First-principles data

crystal; symmetry; theory; result
rhombohedral C2Mo2V; R-3m; DFT (PBEsol); cell volume V (hexagonal axes, Z = 3) 162.3 Å³
tetragonal In4La3Lu; P4/mmm; DFT (PBEsol); "cell volume V (Z = 1) 224.4 Å³; volume per atom 28.04 Å³"
MgScCo2Ni2; Imm2; r2SCAN meta-GGA; "cell volume V 160.4 Å³; number of formula units Z 2"
cubic sodium tetrathiophosphate; I-43m; optB86b-vdW; cell volume V (Z = 2) 334.2 Å³